First-principles data

At the MACE-MPA-0 (machine-learned potential) level, CoAl (cobalt aluminide) (P3m1) shows a unit cell volume of 51.47 Å³, a number of formula units Z of 2 and a volume per atom of 12.87 Å³. According to r²SCAN, LiZr2O3 (P63/mcm) has a unit cell volume (Z = 4) of 261.1 Å³ and a volume per atom of 10.88 Å³. According to r²SCAN+D3(BJ), C6H4F4Br2P2 (P-1) has a unit cell volume of 279.9 Å³, a number of formula units Z of 1 and a volume per atom of 15.55 Å³. According to r²SCAN, NdP (Fm-3m) has a unit cell volume of 205.2 Å³, a number of atoms in the cell of 8 and a volume per atom of 25.65 Å³. According to r²SCAN+rVV10, Cs3Pb2I3Br4 (Immm) has a unit cell volume (24 atoms) of 1116 Å³ and a volume per atom of 46.48 Å³. At the GGA-PBE level, Ni6BSn2 (P-62m) shows a unit cell volume (Z = 1) of 114.3 Å³. At the DFT-LDA level, Pb5Si8C (R3m) shows a unit cell volume (hexagonal axes, Z = 3) of 889.6 Å³ and a volume per atom of 21.18 Å³. At the SCAN level, Hf2C (P-3m1) shows a unit cell volume (Z = 1) of 48.28 Å³. According to SevenNet-l3i5 (machine-learned potential), In2Al4As5P (P3m1) has a unit cell volume (12 atoms) of 299.5 Å³. According to HSE, BaMoO4 (I41/amd) has a unit cell volume of 459.1 Å³ and a number of atoms in the cell of 24. According to r²SCAN+rVV10, antiperovskite Ba3SnO has a unit cell volume of 160.7 Å³ and a number of formula units Z of 1. At the r²SCAN level, PbAlF7 (P21) shows a unit cell volume (Z = 2) of 216.2 Å³. According to r²SCAN, Mo4Si (R-3m) has a unit cell volume (hexagonal axes) of 222.8 Å³ and a number of formula units Z of 3. According to r²SCAN+rVV10, C6H7BrO4 (P21) has a unit cell volume of 365.4 Å³, a number of atoms in the cell of 36 and a volume per atom of 10.15 Å³. According to r²SCAN+rVV10, MgSn3 (Pm-3m) has a unit cell volume (4 atoms) of 100.5 Å³. According to r²SCAN, marcasite-type osmium diantimonide has a unit cell volume of 130.0 Å³, a number of formula units Z of 2 and a volume per atom of 21.67 Å³. According to r²SCAN+D3(BJ), Ba2SrWO6 (C2/m) has a unit cell volume (20 atoms) of 313.8 Å³. According to PET-MAD-S 1.6 (machine-learned potential), Li4NF (I41/a) has a unit cell volume of 231.5 Å³ and a number of atoms in the cell of 24. At the r²SCAN+SOC level, Y2ZnAl3 (P3m1) shows a unit cell volume of 124.8 Å³ and a number of formula units Z of 1. According to r²SCAN, In3PAs2 (Pmm2) has a unit cell volume (Z = 2) of 330.5 Å³. At the PET-OMat-S (machine-learned potential) level, VAg4 (C2/m) shows a unit cell volume (Z = 2) of 173.6 Å³. At the HSE level, SrGa12O19 (strontium hexagallate) (P63mc) shows a unit cell volume of 665.0 Å³ and a number of formula units Z of 2. According to BLYP, CrFe3O6 (R3) has a unit cell volume (hexagonal axes) of 311.4 Å³, a number of formula units Z of 3 and a volume per atom of 10.38 Å³. At the DFT-LDA level, Au (Im-3m) shows a unit cell volume (2 atoms) of 33.85 Å³. At the r²SCAN level, SrHfSnS5 (P21/c) shows a unit cell volume (32 atoms) of 898.6 Å³ and a volume per atom of 28.08 Å³. According to PET-MAD-S 1.6 (machine-learned potential), Hg6SeTe5 (Cmmm) has a unit cell volume (24 atoms) of 665.2 Å³ and a volume per atom of 27.72 Å³. At the DFT-LDA level, CuGeSSe (Pmn21) shows a unit cell volume of 159.0 Å³ and a number of atoms in the cell of 8. According to r²SCAN+rVV10, Pt3SbTe2 (P-3m1) has a unit cell volume of 271.7 Å³, a number of formula units Z of 2 and a volume per atom of 22.64 Å³. According to r²SCAN, CeRh3B (Pm-3m) has a unit cell volume (Z = 1) of 74.50 Å³ and a volume per atom of 14.90 Å³. According to GFN1-xTB (tight binding), Pd (palladium) has a unit cell volume (4 atoms) of 63.35 Å³. According to r²SCAN+U, LiGdTi2O6 (Pmn21) has a unit cell volume (20 atoms) of 219.2 Å³. According to r²SCAN, Ti4FePt5 (P4/mmm) has a unit cell volume of 154.0 Å³ and a number of atoms in the cell of 10.